| Crystal | Space group | Functional | G-modulus [GPa] | Young's modulus [GPa] | ν | ρ_calc [g/cc] | Bulk modulus under hydrostatic loading [GPa] | Universal anisotropy |
|---|---|---|---|---|---|---|---|---|
| ZnCu2SiTe2S2 | C2, monoclinic | DFT (r2SCAN) | 32.1 | 83.3 | 0.30 | 5.12 | 69.2 | 0.80 |
| RuFe8S8 | Fm-3m, cubic | DFT (r2SCAN) | 44.2 | 113 | 0.28 | 4.83 | 86.2 | 0.03 |